DFT results

r2SCAN gives NiCu₂Au (Pmmm) a nearest neighbours (Cu–Cu) of 2.45 Å, a nearest neighbours (Ni–Cu) of 2.49 Å and a nearest neighbours (Cu–Au) of 2.66 Å.
r2SCAN predicts that Mn₃Fe₄ (I4/mmm) has a nearest neighbours (Fe–Fe) of 2.45 Å, a nearest neighbours (Mn–Mn) of 2.54 Å and a nearest neighbours (Mn–Fe) of 2.59 Å.
r2SCAN gives Y₈Ni (P-62m) a nearest neighbours (Y–Ni) of 2.83 Å and a nearest neighbours (Y–Y) of 3.39 Å.
r2SCAN+rVV10 gives C₁₂H₉ClN₄OS (P-1) a nearest neighbours (C–Cl) of 1.74 Å.
r2SCAN+U+rVV10 gives KMn₂SnBr₈ (P-3) a nearest neighbours (Mn–Br) of 2.43 Å, a nearest neighbours (Sn–Br) of 2.78 Å and a nearest neighbours (K–Br) of 3.84 Å.
r2SCAN gives AlZr₄N₂S (P-6m2) a nearest neighbours (Zr–N) of 2.27 Å, a nearest neighbours (Zr–S) of 2.65 Å and a nearest neighbours (Al–Zr) of 2.99 Å.
r2SCAN predicts that YPt2Al9 (I41/amd) has a nearest neighbours (Al–Al) of 2.59 Å, a nearest neighbours (Pt–Al) of 2.59 Å and a nearest neighbours (Y–Al) of 3.29 Å.
r2SCAN+rVV10 predicts that Tl₂InBr₅ (I4mm) has a nearest neighbours (In–Br) of 2.51 Å and a nearest neighbours (Tl–Br) of 3.36 Å.
r2SCAN+rVV10 gives CsYCuBr₆ (P1) a nearest neighbours (Cu–Br) of 2.44 Å, a nearest neighbours (Y–Br) of 2.68 Å and a nearest neighbours (Cs–Br) of 3.64 Å.
r2SCAN gives LaMgRh4 (F-43m) a nearest neighbours (Rh–Rh) of 2.64 Å, a nearest neighbours (La–Rh) of 3.11 Å and a nearest neighbours (Mg–Rh) of 3.11 Å.
r2SCAN gives Ni₃RhGa₄ (R3) a nearest neighbours (Ni–Ga) of 2.41 Å and a nearest neighbours (Rh–Ga) of 2.46 Å.
r2SCAN+U gives CaMg₁₄CrO₁₆ (Pmmm) a nearest neighbours (Mg–O) of 2.01 Å, a nearest neighbours (Cr–O) of 2.08 Å and a nearest neighbours (Ca–O) of 2.14 Å.
r2SCAN+rVV10 predicts that TlHg₃Sb₂Br₃ (Pbcm) has a nearest neighbours (Hg–Sb) of 2.68 Å, a nearest neighbours (Hg–Br) of 2.89 Å and a nearest neighbours (Tl–Br) of 3.17 Å.
r2SCAN predicts that SrCrIrO₆ (P312) has a nearest neighbours (Cr–O) of 1.89 Å, a nearest neighbours (Ir–O) of 1.93 Å and a nearest neighbours (Sr–O) of 2.52 Å.
r2SCAN gives TiPd4Au3 (I4/mmm) a nearest neighbours (Pd–Au) of 2.73 Å and a nearest neighbours (Ti–Pd) of 2.73 Å.
r2SCAN gives BaBiO₂I (Cmcm) a nearest neighbours (Bi–O) of 2.22 Å, a nearest neighbours (Ba–O) of 2.67 Å and a nearest neighbours (Ba–I) of 3.60 Å.
r2SCAN+U predicts that NpAm₆O₁₂ (R-3) has a nearest neighbours (Np–O) of 2.16 Å and a nearest neighbours (Am–O) of 2.26 Å.
r2SCAN predicts that V₂Mn (Cmcm) has a nearest neighbours (V–Mn) of 2.51 Å and a nearest neighbours (V–V) of 2.51 Å.
r2SCAN+rVV10 gives CsSmMnSe₃ (Cmcm) a nearest neighbours (Mn–Se) of 2.49 Å, a nearest neighbours (Sm–Se) of 2.92 Å and a nearest neighbours (Cs–Se) of 3.62 Å.
r2SCAN+rVV10 gives CsRb₂GaAs₂ (Ibam) a nearest neighbours (Ga–As) of 2.56 Å, a nearest neighbours (Rb–As) of 3.34 Å and a nearest neighbours (Cs–Cs) of 3.46 Å.
r2SCAN+rVV10 predicts that C₁₃H₁₄N₂O₃S (P-1) has a nearest neighbours (H–O) of 0.99 Å, a nearest neighbours (H–N) of 1.02 Å, a nearest neighbours (C–H) of 1.08 Å, a nearest neighbours (C–O) of 1.23 Å, a nearest neighbours (C–N) of 1.33 Å and a nearest neighbours (C–C) of 1.36 Å.
r2SCAN+U predicts that EuFeP₂O₇ (P-1) has a nearest neighbours (P–O) of 1.50 Å, a nearest neighbours (Fe–O) of 2.02 Å and a nearest neighbours (Eu–O) of 2.45 Å.
r2SCAN gives La3Ir8In (R3m) a nearest neighbours (Ir–Ir) of 2.67 Å, a nearest neighbours (Ir–In) of 3.09 Å and a nearest neighbours (La–Ir) of 3.09 Å.
r2SCAN predicts that Mo₂Co₅Ir (Amm2) has a nearest neighbours (Mo–Co) of 2.50 Å, a nearest neighbours (Co–Co) of 2.51 Å and a nearest neighbours (Co–Ir) of 2.51 Å.
r2SCAN gives SrZr(AsO₄)₂ (P-3m1) a nearest neighbours (As–O) of 1.65 Å, a nearest neighbours (Zr–O) of 2.07 Å and a nearest neighbours (Sr–O) of 2.70 Å.
r2SCAN gives Sc₂Nb₂C₃ (C2/m) a nearest neighbours (Nb–C) of 2.12 Å and a nearest neighbours (Sc–C) of 2.31 Å.
r2SCAN+U predicts that BaMnSnF₆ (P3) has a nearest neighbours (Mn–F) of 2.07 Å, a nearest neighbours (Sn–F) of 2.21 Å and a nearest neighbours (Ba–F) of 2.68 Å.
r2SCAN predicts that La3RhIrPtSn3 (P-6) has a nearest neighbours (Rh–Sn) of 2.80 Å, a nearest neighbours (Ir–Sn) of 2.91 Å, a nearest neighbours (Pt–Sn) of 2.95 Å and a nearest neighbours (La–Ir) of 3.07 Å.
r2SCAN predicts that Cs₂GeTe₃O₁₂ (R-3m) has a nearest neighbours (Te–O) of 1.88 Å, a nearest neighbours (Ge–O) of 1.89 Å and a nearest neighbours (Cs–O) of 3.06 Å.
r2SCAN+U gives CaFeO2Cl (C2/m) a nearest neighbours (Fe–O) of 1.89 Å, a nearest neighbours (Ca–O) of 2.28 Å and a nearest neighbours (Ca–Cl) of 2.82 Å.
r2SCAN gives Li₂SrCu₂Sb₂ (R-3m) a nearest neighbours (Cu–Sb) of 2.58 Å, a nearest neighbours (Li–Cu) of 2.83 Å and a nearest neighbours (Sr–Sb) of 3.41 Å.
r2SCAN+rVV10 predicts that C₇H₈ClN₃O₄ (Cc) has a nearest neighbours (C–C) of 1.37 Å and a nearest neighbours (C–Cl) of 1.78 Å.